Calculated properties

| crystal | space group | functional | result |
|---|---|---|---|
| GaTi$_4$Se$_8$ | F$\bar{4}$3m | r2SCAN meta-GGA | occupied Se 4p band center relative to the Fermi level -3.34 eV |
| AgSnGeTe$_3$ | P2$_1$/m | r²SCAN+rVV10 | occupied Ge 4s band center relative to the Fermi level -7.79 eV; number of 4p electrons per germanium atom in filled states 2.3; number of 5s electrons per tellurium atom in filled states 1.8; occupied Te 5s band center relative to the Fermi level -11.13 eV; number of 5p electrons per tellurium atom in filled states 4.3; occupied Te 5p band center relative to the Fermi level -2.67 eV |
| MgIn2As2 | P63/mmc | r2SCAN meta-GGA | occupied As 4p band center relative to the Fermi level -2.91 eV |
| LaIrIn$_2$Bi | P4/mmm | r²SCAN+rVV10 | occupied Bi 6p band center relative to the Fermi level -1.33 eV |
| CuGaSe2 | P3m1 | r2SCAN meta-GGA | occupied Se 4p band center relative to the Fermi level -4.51 eV |
| Ba-Al-Bi compound Ba2AlBi2 | Ibam, no. 72 | r²SCAN+rVV10 | occupied Bi 6p band center relative to the Fermi level -2.57 eV |
| La$_4$GeSe$_2$S | Imma | r²SCAN+rVV10 | occupied Ge 4p band center relative to the Fermi level -1.52 eV; number of 4p electrons per selenium atom in filled states 4.5; occupied Se 4p band center relative to the Fermi level -4.15 eV; number of 3p electrons per sulfur atom in filled states 4.6; occupied S 3p band center relative to the Fermi level -4.46 eV |
| Y6Sn2AsTe3 | C2/m | r²SCAN+rVV10 | occupied As 4s band center relative to the Fermi level -11.22 eV; number of 4p electrons per arsenic atom in filled states 4.0; occupied As 4p band center relative to the Fermi level -3.15 eV; number of 5s electrons per tellurium atom in filled states 1.6; occupied Te 5s band center relative to the Fermi level -12.37 eV; number of 5p electrons per tellurium atom in filled states 4.6 |
| Nd3TiSb5 | P63/mcm | r²SCAN+rVV10 | occupied Sb 5p band center relative to the Fermi level -2.69 eV |
| Y$_4$GePTe$_2$ | P2/m | r²SCAN+rVV10 | occupied P 3p band center relative to the Fermi level -3.24 eV; number of 5s electrons per tellurium atom in filled states 1.6; occupied Te 5s band center relative to the Fermi level -12.29 eV; number of 5p electrons per tellurium atom in filled states 4.6; occupied Te 5p band center relative to the Fermi level -3.92 eV |
| Y$_8$Bi$_3$SbTe$_4$ | R$\bar{3}$m | r²SCAN+rVV10 | occupied Te 5p band center relative to the Fermi level -4.53 eV |
| BaCuAmSe$_3$ | Cmcm | r²SCAN+rVV10 | occupied Am 5f band center relative to the Fermi level -0.73 eV; number of 4p electrons per selenium atom in filled states 4.8; occupied Se 4p band center relative to the Fermi level -2.78 eV |
| Cu5Ge2S7 | Cc | r2SCAN meta-GGA | occupied S 3p band center relative to the Fermi level -4.14 eV |
| LaSc4Se6 | Cmcm | r2SCAN meta-GGA | occupied Se 4p band center relative to the Fermi level -4.52 eV |
| Sm$_2$Cu$_3$As$_3$ | Pnma | r2SCAN meta-GGA | occupied As 4p band center relative to the Fermi level -3.47 eV |
| Rb3NpSn2Te6 | C2/m | r²SCAN+rVV10 | occupied Sn 5s band center relative to the Fermi level -5.85 eV; number of 5p electrons per tin atom in filled states 1.9; number of 5s electrons per tellurium atom in filled states 1.8; occupied Te 5s band center relative to the Fermi level -10.52 eV; number of 5p electrons per tellurium atom in filled states 4.6; occupied Te 5p band center relative to the Fermi level -1.93 eV |
| Cu$_2$CdGeTe$_2$Se$_2$ | Fmm2 | r²SCAN+rVV10 | occupied Se 4p band center relative to the Fermi level -3.87 eV |
| Eu$_2$Cu$_6$P$_5$ | I4/mmm | r2SCAN meta-GGA | occupied P 3p band center relative to the Fermi level -4.67 eV |
| KCuZrTeS$_2$ | Cmcm | r²SCAN+rVV10 | occupied Te 5s band center relative to the Fermi level -11.97 eV; number of 5p electrons per tellurium atom in filled states 4.7; occupied Te 5p band center relative to the Fermi level -3.42 eV; number of 3p electrons per sulfur atom in filled states 4.8; occupied S 3p band center relative to the Fermi level -4.12 eV |
| Ni$_5$GaSe$_8$ | F$\bar{4}$3m | r2SCAN meta-GGA | occupied Se 4p band center relative to the Fermi level -3.68 eV |
| La$_4$BiSe$_3$ | I4/mmm | r²SCAN+rVV10 | occupied Bi 6p band center relative to the Fermi level -2.64 eV; number of 4p electrons per selenium atom in filled states 4.5; occupied Se 4p band center relative to the Fermi level -4.35 eV |
| Bi$_2$CuMnS$_5$ | Cmc2$_1$ | r2SCAN meta-GGA | occupied Mn 3d band center relative to the Fermi level -3.33 eV; number of 3p electrons per sulfur atom in filled states 4.8; occupied S 3p band center relative to the Fermi level -3.20 eV |
| Hf2Ta4C3P3 | C2/c | r2SCAN meta-GGA | occupied P 3p band center relative to the Fermi level -4.28 eV |
| Rb$_3$Ce$_2$MgSe$_6$ | C2/m | r²SCAN+rVV10 | occupied Se 4p band center relative to the Fermi level -2.03 eV |
| FrUZrTe5 | Pmma | r²SCAN+rVV10 | occupied Te 5s band center relative to the Fermi level -10.80 eV; number of 5p electrons per tellurium atom in filled states 4.4; occupied Te 5p band center relative to the Fermi level -2.32 eV |
| La$_8$P$_3$Te$_4$Se | R$\bar{3}$m | r²SCAN+rVV10 | occupied Te 5s band center relative to the Fermi level -11.85 eV; number of 5p electrons per tellurium atom in filled states 4.4; occupied Te 5p band center relative to the Fermi level -3.53 eV; number of 4p electrons per selenium atom in filled states 4.4; occupied Se 4p band center relative to the Fermi level -4.32 eV |
| Y$_2$Mn$_2$GeSiC | Cm | r2SCAN meta-GGA | occupied Ge 4p band center relative to the Fermi level -3.14 eV; number of 3p electrons per silicon atom in filled states 3.2; occupied Si 3p band center relative to the Fermi level -3.16 eV; number of 2p electrons per carbon atom in filled states 3.4; occupied C 2p band center relative to the Fermi level -3.27 eV |
| Y2GeSb | Cmcm | r²SCAN+rVV10 | occupied Sb 5s band center relative to the Fermi level -9.33 eV; number of 5p electrons per antimony atom in filled states 3.8; occupied Sb 5p band center relative to the Fermi level -2.46 eV |
| K$_2$InTe$_2$ | Cmc2$_1$ | r²SCAN+rVV10 | occupied Te 5s band center relative to the Fermi level -11.23 eV; number of 5p electrons per tellurium atom in filled states 4.8; occupied Te 5p band center relative to the Fermi level -2.61 eV |
| Y4AsP2S | P2/m | r2SCAN meta-GGA | occupied P 3p band center relative to the Fermi level -3.15 eV; number of 3p electrons per sulfur atom in filled states 4.7; occupied S 3p band center relative to the Fermi level -4.89 eV |
| SrGdFe4C4 | P4/mmm | r2SCAN meta-GGA | occupied C 2p band center relative to the Fermi level -4.59 eV |
| Ti$_4$Ta$_2$Ge$_3$C$_3$ | C2/c | r2SCAN meta-GGA | occupied Ge 4p band center relative to the Fermi level -3.53 eV; number of 2p electrons per carbon atom in filled states 3.3; occupied C 2p band center relative to the Fermi level -4.30 eV |